First-principles data

## ordered Mg$_{1.5}$Hg$_{0.5}$IrCu$_{3}$ [R3m]
PET-MAD-S 1.6 (machine-learned potential) results
ΔH$_{f}$: -0.13 eV per atom